Calculated properties

* PtMnCuO6 (space group #163): r2SCAN meta-GGA abs(m_spin) on Cu (SOC) 0.91 μB, abs(m_spin) on Mn (SOC) 2.40 μB, abs(m_spin) on O (SOC) 0.26 μB, total spin mag. moment incl. SO coupling 2.88 μB per formula unit
* PtRh3Ni (space group #12): r2SCAN meta-GGA mean atomic volume 13.5 Å³ per atom
* orthorhombic SnSe (space group #62): r2SCAN+rVV10 E_form -0.48 eV/atom [expt.: formation enthalpy = -21.5 kcal/mol (298 K)]
* BaCu2SnS4 (space group P3121), Cu on Sn's site: HSE06 hybrid DFT (remark: further charges may be stable) (+1/-1) transition level above the valence band 0.38 eV, (+1/-1) transition level below the conduction band 1.22 eV, (-1/-2) double acceptor level above the valence band 0.71 eV, (-1/-2) double acceptor level below the conduction band 0.89 eV
* In3AsSe6 (space group #2), V(In), site 2i at 0.24 0.68 0.28, in the growth that favours it most: r2SCAN+rVV10 with HSE06 band edges (remark: further charges may be stable) defect formation energy E^f for a mid-gap Fermi level 0.41 eV
* PuBe2CsF8 (space group #5): r2SCAN+U E_form -3.66 eV/atom
* Fe6Mn2Ta (space group #141): r2SCAN meta-GGA mean atomic volume 12.8 Å³ per atom
* Y4Pt2Zn5 (space group P2/m): r2SCAN meta-GGA mean Bader basin volume V_Bader of Y 16.4 Å3, mean Bader basin volume V_Bader of Pt 26.0 Å3, mean Bader basin volume V_Bader of Zn 23.1 Å3
* Al2CuAgSe4 (space group #121): mTASK calculated band gap E_g 2.22 eV
* SrTa2O11P2 (space group #166), electron carriers: HSE06 + spin-orbit coupling peak thermoelectric power factor per relaxation time at 300 K for a thermopower magnitude of 100 μV/K or more 4.7 ×10¹⁰ W/(m K² s)
* Ti2Ta4Nb5 (space group P-1): r2SCAN meta-GGA (remark: metallic, and in good metals electrons carry most of the heat) bulk modulus divided by modulus of rigidity 4.16, compressional wave velocity 4.57 km/s, v_t 1.95 km/s, mean sound velocity v_m 2.20 km/s, Debye temperature (Θ_D) 251 K, minimum lattice thermal conductivity 0.69 W/(m·K)
* tetragonal MnAl(001) deposited on hexagonal BaAgP(10-10): r2SCAN+rVV10 (remark: this method failed a lab check: work of separation) interfacial work of separation 1.60 J/m^2
* AlB2-type TbB2: r2SCAN meta-GGA average interband dielectric loss factor ε″ over the 800–2500 nm band 2.2
* LuLaSe3 (space group #63): r2SCAN meta-GGA high-frequency dielectric constant ε_∞ (r2SCAN) 7.56
* AlLaBa2Se5 (space group #36): r2SCAN+rVV10 energy separation between the two highest valence bands 0.00 eV
* alpha-GaGeTe: r2SCAN+rVV10 with the gap of HSE06, with independent particles maximum refractive index over all polarization directions at a wavelength of 1550 nm 3.34
* TaScLa2O7 (space group #74): HSE06 hybrid DFT electronic dielectric constant 4.21, index of refraction (n) 2.05, linear birefringence 0.036, R (below E_g) 0.119, α_el 18.8 Å³ per formula unit
* cubic GaN(110)/SiC(110) (F-43m) junction: r2SCAN+rVV10 with dielectric-dependent hybrid r2SCAN band edges VBM of GaN relative to SiC -1.05 eV [expt.: the interface of GaN with SiC: valence band offset = 0.48 eV (in size, (0001) face, type II, capacitance-voltage)]
* C18H16Cl4N2O2 (space group #2): r2SCAN+rVV10 energy above the hull (EAH) 294 meV/atom, cohesion energy 4.84 eV/atom, crystallographic density D_x 1.65 g/cm3
* FeCr3P4 (space group #6): r2SCAN + spin-orbit coupling m_orb(Fe) for M ∥ b 0.002 μB
* Ti4FeAu (space group P4/mmm): OFR2 (remark: doubtful: it includes the strain energy of another functional's geometry) E_form -0.31 eV/atom
* In2TeS4 (space group #87): r2SCAN+rVV10 lattice vibrational free energy at 50 K 33 meV/atom, lattice vibrational free energy at 100 K 28 meV/atom, lattice vibrational free energy at 200 K 7 meV/atom, lattice vibrational free energy at 298 K -23 meV/atom, lattice vibrational free energy at 600 K -161 meV/atom, lattice vibrational free energy at 1000 K -401 meV/atom
* NaCu3S2 (space group R-3m): r2SCAN meta-GGA mean atomic volume 16.3 Å³ per atom
* GaZn2LiS4 (space group #121): HSE06 hybrid DFT calculated minimum direct band gap 3.739 eV